| Crystal | Space group | Theory | Result |
|---|---|---|---|
| SrCu2P2 | I4/mmm | DFT-r2SCAN | ρλ figure of merit along the worst transport axis 39.6 ×10⁻¹⁶ Ω m² |
| monoclinic Ba5AcS6 | C2/m, monoclinic | r2SCAN+rVV10 | ρλ figure of merit along the worst transport axis 51.3 ×10⁻¹⁶ Ω m² |
| monoclinic TaTe3 | P21/m, monoclinic | r2SCAN+rVV10 | ρλ figure of merit along the worst transport axis 505 ×10⁻¹⁶ Ω m² |
| tetragonal MgTaPt6 | P4/mmm, tetragonal | DFT-r2SCAN | ρλ figure of merit along the worst transport axis 20.1 ×10⁻¹⁶ Ω m² |
| orthorhombic MgRhGe | Pnma, orthorhombic | DFT-r2SCAN | ρλ figure of merit along the worst transport axis 22.6 ×10⁻¹⁶ Ω m² |
| orthorhombic TmRhAl | Pnma, orthorhombic | DFT-r2SCAN | ρλ figure of merit along the worst transport axis 50.5 ×10⁻¹⁶ Ω m² |
| orthorhombic ordered Ta0.75Nb0.25Mn | Pmmm, orthorhombic | DFT-r2SCAN | ρλ figure of merit along the worst transport axis 16.0 ×10⁻¹⁶ Ω m² |
| Sc6GeTe2Se3 | C2/m | DFT-r2SCAN | ρλ figure of merit along the worst transport axis 25.0 ×10⁻¹⁶ Ω m² |
| tetragonal La5RhTe4 | I4/mmm, tetragonal | r2SCAN+rVV10 | ρλ figure of merit along the worst transport axis 87.8 ×10⁻¹⁶ Ω m² |
| orthorhombic LaYPd2In4 | Amm2, orthorhombic | DFT-r2SCAN | ρλ figure of merit along the worst transport axis 24.8 ×10⁻¹⁶ Ω m² |
| La6CoRu2Au | R3 | DFT-r2SCAN | ρλ figure of merit along the worst transport axis 39.3 ×10⁻¹⁶ Ω m² |
| tetragonal Ti6CoNi | I4/mmm, tetragonal | DFT-r2SCAN | ρλ figure of merit along the worst transport axis 25.0 ×10⁻¹⁶ Ω m² |
| Zr4Nb2C3Bi3 | C2/c | DFT-r2SCAN | ρλ figure of merit along the worst transport axis 29.7 ×10⁻¹⁶ Ω m² |
| InZr4Te8 | R-3m | r2SCAN+rVV10 | ρλ figure of merit along the worst transport axis 218 ×10⁻¹⁶ Ω m² |
| orthorhombic La2YNi2 | Cmmm, orthorhombic | DFT-r2SCAN | ρλ figure of merit along the worst transport axis 34.7 ×10⁻¹⁶ Ω m² |
| AgGa6Al | P-1 | DFT-r2SCAN | ρλ figure of merit along the worst transport axis 14.8 ×10⁻¹⁶ Ω m² |
| orthorhombic TaRhPd | Cmcm, orthorhombic | DFT-r2SCAN | ρλ figure of merit along the worst transport axis 103 ×10⁻¹⁶ Ω m² |
| orthorhombic BaNi5Si3 | Cmcm, orthorhombic | DFT-r2SCAN | ρλ figure of merit along the worst transport axis 26.9 ×10⁻¹⁶ Ω m² |
| monoclinic Ba3Pd2Au4 | C2/m, monoclinic | DFT-r2SCAN | ρλ figure of merit along the worst transport axis 55.0 ×10⁻¹⁶ Ω m² |
| ZrTa3Co2 | Fmm2 | DFT-r2SCAN | ρλ figure of merit along the worst transport axis 19.0 ×10⁻¹⁶ Ω m² |
| Ba8Pd3Cu | R-3m | r2SCAN+rVV10 | ρλ figure of merit along the worst transport axis 42.7 ×10⁻¹⁶ Ω m²; transport spin polarisation 52 % |
| tetragonal Pt2AuZn | P4/mmm, tetragonal | DFT-r2SCAN | ρλ figure of merit along the worst transport axis 10.5 ×10⁻¹⁶ Ω m² |
| monoclinic PtSn2Bi2Se2 | C2/m, monoclinic | r2SCAN+rVV10 | ρλ figure of merit along the worst transport axis 57.2 ×10⁻¹⁶ Ω m² |
| orthorhombic Zr2PtAl | Amm2, orthorhombic | DFT-r2SCAN | ρλ figure of merit along the worst transport axis 19.1 ×10⁻¹⁶ Ω m² |
| orthorhombic YbFe6Ga6 | Immm, orthorhombic | DFT-r2SCAN | ρλ figure of merit along the worst transport axis 25.3 ×10⁻¹⁶ Ω m²; transport spin polarisation 49 % |
| tetragonal RhZnAl2 | I-4m2, tetragonal | DFT-r2SCAN | ρλ figure of merit along the worst transport axis 16.9 ×10⁻¹⁶ Ω m² |
| orthorhombic Ca2Ag4In3 | Cmce, orthorhombic | DFT-r2SCAN | ρλ figure of merit along the worst transport axis 18.0 ×10⁻¹⁶ Ω m² |
| tetragonal BaRhAgSb2 | P4/nmm, tetragonal | r2SCAN+rVV10 | ρλ figure of merit along the worst transport axis 37.9 ×10⁻¹⁶ Ω m² |
| rhombohedral Pr2Zn17 | R-3m, rhombohedral | DFT-r2SCAN | ρλ figure of merit along the worst transport axis 22.0 ×10⁻¹⁶ Ω m² |
| orthorhombic MgTi5Ir6 | Immm, orthorhombic | DFT-r2SCAN | ρλ figure of merit along the worst transport axis 25.4 ×10⁻¹⁶ Ω m² |
| tetragonal MgZr3Ru2 | P4/mmm, tetragonal | DFT-r2SCAN | ρλ figure of merit along the worst transport axis 34.6 ×10⁻¹⁶ Ω m² |
| monoclinic Pt2SnGe2 | C2/m, monoclinic | DFT-r2SCAN | ρλ figure of merit along the worst transport axis 15.6 ×10⁻¹⁶ Ω m² |